{"formula": "Rb2BiIO6", "sg": "Fm-3m, #225", "xc": "HSE06 hybrid DFT", "remark": "doubtful: two programs disagree under PBEsol", "formation energy [eV/atom]": -1.03}
{"formula": "SrCuZnAs2", "sg": "I-4m2, #119", "xc": "r2SCAN meta-GGA", "formation energy [eV/atom]": -0.65}
{"formula": "Zr7Sn", "sg": "Fm-3m, #225", "xc": "r2SCAN meta-GGA", "formation energy [eV/atom]": -0.15}
{"formula": "Zr4C2AsO", "sg": "R-3m, #166", "xc": "DFT-LDA", "remark": "doubtful: it includes the strain energy of another functional's geometry", "formation energy [eV/atom]": -1.50}
{"formula": "CaLaSeS", "sg": "P4mm, #99", "xc": "DFT (PBEsol)", "formation energy [eV/atom]": -2.09}
{"formula": "AgCuNiF6", "sg": "P-31c, #163", "xc": "r2SCAN+U", "formation energy [eV/atom]": -1.82}
{"formula": "Sc3Ir2Ga", "sg": "P4/mmm, #123", "xc": "DFT (PBEsol)", "formation energy [eV/atom]": -0.90}
{"formula": "blue vitriol (CuSO4·5H2O)", "measured": "formation enthalpy = -2279.7 kJ/mol for CuSO4(H2O)5, or -1.1251 eV/atom", "xc": "vdW-DF2", "formation energy [eV/atom]": -1.00}